* tetragonal PdRh5 [P4/mmm]: DFT (r2SCAN) position of the reflectivity dip 400 nm, reflectivity at the dip 75 %
* PaHIBr [R3m]: r2SCAN+rVV10 position of the reflectivity dip 580 nm, reflectivity at the dip 10 %
* hexagonal Mg6Ac2Si3 [P-62m]: DFT (r2SCAN) position of the reflectivity dip 460 nm, reflectivity at the dip 55 %
* tetragonal SnYLa2 [P4/mmm]: DFT (r2SCAN) position of the reflectivity dip 430 nm, reflectivity at the dip 43 %
* Co2NiPdN [P4/mmm]: DFT (r2SCAN) position of the reflectivity dip 400 nm, reflectivity at the dip 39 %
* hexagonal AlGaLa [P-6m2]: DFT (r2SCAN) position of the reflectivity dip 580 nm, reflectivity at the dip 44 %
* LaScCu3 [Cmcm]: DFT (r2SCAN) position of the reflectivity dip 450 nm, reflectivity at the dip 39 %
* Ni20Sn3B6 [Fm-3m]: DFT (r2SCAN) position of the reflectivity dip 480 nm, reflectivity at the dip 43 %